Calculations on Cu2InMg (Fm-3m) with r2SCAN yield an elastic stiffness coefficient c44 of 76.72 GPa and an isotropic Poisson ratio (VRH) of 0.305. Calculations on Hf4NbC5 (I4/m) with r2SCAN yield a resistivity × MFP, worst axis of 17.2 ×10⁻¹⁶ Ω m². With r2SCAN+rVV10 with HSE06 band edges, we obtain for 4H SiC(10-10) on RbHoO2(0001) (remark: 4f levels left out) a hole barrier from SiC into RbHoO2 of -0.92 eV and an electron barrier from RbHoO2 into SiC of -2.84 eV. With HSE06, we obtain for RbSr2RuO5 (Immm) a computed smallest direct band-gap energy E_g,dir of 2.83 eV.